Simulation summary

Formula & Space group & Theory & Result \\
\hline
Na₁₁Hg₂Cd₂ & C222 & r2SCAN & solar absorption efficiency of a flat surface 17 %; −Re(ε)/Im(ε) at a wavelength of 555 nm 3.44; 555 nm reflectivity 81 %; luminous transmittance in daylight (10 nm film) 64 %; polarization contrast in reflectance at 555 nm 20 points; second-highest principal plasma energy divided by the highest 0.57 \\
ZrTiRh & I4mm & r²SCAN+rVV10 & solar absorption efficiency of a flat surface 39 %; −Re(ε)/Im(ε) at a wavelength of 633 nm 0.00; 633 nm reflectivity 60 %; luminous transmittance in daylight (10 nm film) 14 %; polarization contrast in reflectance at 633 nm 5 points; mean interband contribution to Im ε between 800 and 2500 nm 46.5 \\
Y₅PdTe₄ & I4/m & r2SCAN & solar absorption efficiency of a flat surface 62 %; −Re(ε)/Im(ε) at a wavelength of 633 nm 0.00; 633 nm reflectivity 30 %; luminous transmittance in daylight (10 nm film) 53 %; polarization contrast in reflectance at 633 nm 4 points; second-highest principal plasma energy divided by the highest 1 \\
Na5Sb4 & I4/mmm & r²SCAN+rVV10 & solar absorption efficiency of a flat surface 26 %; −Re(ε)/Im(ε) at a wavelength of 555 nm 5.01; 555 nm reflectivity 70 %; polarization contrast in reflectance at 555 nm 76 points \\